Calculated properties

Q: What does r2SCAN give for CaLaMg (I4mm)?
A: The energy above hull is 59 meV/atom, the cohesive energy is 2.60 eV/atom, the states at Fermi level is 1.07 per eV per atom, the unenhanced Sommerfeld coefficient is 7.59 mJ/(mol K²) and the density is 3.24 g/cm³.

Task: estimate the PBEsol+DMFT result for ErNiGa5 (P4/mmm, tetragonal).
Answer: electronic heat capacity coefficient γ 5.922 mJ/(mol K²)

Task: estimate the r2SCAN+rVV10 result for Sr4P3 (I-43d).
Answer: energy above hull 55 meV/atom, cohesive energy 3.87 eV/atom, states at Fermi level 0.93 per eV per atom, unenhanced Sommerfeld coefficient 15.33 mJ/(mol K²) and density 3.76 g/cm³

Q: What does r2SCAN give for Ta3Rh (Pm-3n, cubic)?
A: The lowest optical phonon at the zone centre (negative if imaginary) is 89.34 cm⁻¹, the mean linear thermal expansion coefficient at 300 K is 5.503 10⁻⁶/K, the mean Grüneisen parameter at 300 K is 1.660, the heat capacity at constant pressure at 300 K is 97.84 J/(mol K) and the entropy at 298.15 K is 144.80 J/(mol K).

Q: What does r2SCAN give for LaCoC (P2_1/c, monoclinic)?
A: The energy above hull is 25 meV/atom, the cohesive energy is 5.63 eV/atom, the states at Fermi level is 0.19 per eV per atom, the unenhanced Sommerfeld coefficient is 1.35 mJ/(mol K²) and the density is 7.46 g/cm³.

Task: estimate the r2SCAN result for Ti4C2P (Cmcm).
Answer: energy above hull 29 meV/atom, cohesive energy 6.42 eV/atom, states at Fermi level 0.36 per eV per atom, unenhanced Sommerfeld coefficient 5.88 mJ/(mol K²) and density 4.72 g/cm³

Q: What does r2SCAN give for LaSc7 (Fm-3m, cubic)?
A: The energy above hull is 101 meV/atom, the cohesive energy is 3.91 eV/atom, the states at Fermi level is 1.44 per eV per atom, the unenhanced Sommerfeld coefficient is 27.20 mJ/(mol K²) and the density is 3.59 g/cm³.

Q: What does r2SCAN give for CaPd4Si2 (P42/mnm)?
A: The energy above hull is 21 meV/atom, the cohesive energy is 4.74 eV/atom, the states at Fermi level is 0.51 per eV per atom, the unenhanced Sommerfeld coefficient is 8.40 mJ/(mol K²) and the density is 7.58 g/cm³.

Task: estimate the r2SCAN result for Pd2Se (C2/c, monoclinic).
Answer: energy above hull 103 meV/atom, cohesive energy 3.75 eV/atom, states at Fermi level 0.53 per eV per atom, unenhanced Sommerfeld coefficient 3.75 mJ/(mol K²) and density 9.78 g/cm³

Task: estimate the r2SCAN result for Ni2Pd9Cu (P4/mmm, tetragonal).
Answer: energy above hull 29 meV/atom, cohesive energy 4.18 eV/atom, states at Fermi level 0.97 per eV per atom, unenhanced Sommerfeld coefficient 27.5 mJ/(mol K²) and density 11.15 g/cm³

Task: estimate the PBEsol+DMFT result for Ti4PbC2Se (P-6m2, hexagonal).
Answer: electronic heat capacity coefficient γ 10.384 mJ/(mol K²)

Q: What does r2SCAN give for ordered YNi2Ga1.5Al0.5 (P-4m2, tetragonal)?
A: The energy above hull is 37 meV/atom, the cohesive energy is 4.50 eV/atom, the states at Fermi level is 0.71 per eV per atom, the unenhanced Sommerfeld coefficient is 8.40 mJ/(mol K²) and the density is 6.72 g/cm³.

Q: What does r2SCAN give for BiRhGeO6 (P-31c, trigonal)?
A: The energy above hull is 73 meV/atom, the cohesive energy is 4.43 eV/atom, the states at Fermi level is 0.16 per eV per atom, the unenhanced Sommerfeld coefficient is 3.51 mJ/(mol K²), the density is 7.31 g/cm³ and the formation energy with spin-orbit coupling is -1.186 eV/atom.

Task: estimate the r2SCAN result for Hf2Fe2Si2C (C2/m, monoclinic).
Answer: energy above hull 127 meV/atom, cohesive energy 6.14 eV/atom, states at Fermi level 0.35 per eV per atom, unenhanced Sommerfeld coefficient 5.74 mJ/(mol K²), density 9.62 g/cm³ and formation energy with spin-orbit coupling -0.564 eV/atom

As measured, EuSe (Fm-3m) has a cohesive energy of 861.8 kJ/mol (atomisation enthalpy at 298.15 K, weighted average of three measurements, Knudsen effusion mass spectrometry) and a density of 6.45 g/cm³ (halite).
Task: estimate the r2SCAN+rVV10 result for rock-salt EuSe (Fm-3m).
Answer: energy above hull 0.0 meV/atom, cohesive energy 4.90 eV/atom, states at Fermi level 0.28 per eV per atom, unenhanced Sommerfeld coefficient 1.32 mJ/(mol K²) and density 6.83 g/cm³

Q: What does PET-OMat, harmonic, on a structure that the potential relaxed and DFT didn't give for Sr3RuO5 (P4/mbm, tetragonal)?
A: The ratio of the lowest phonon gap's upper edge to its lower (1 if there is no gap) by a learned potential is 1.1, the zero-point energy by a learned potential is 48.4 meV per atom and the vibrational entropy at 298 K by a learned potential is 232.2 J/(mol K).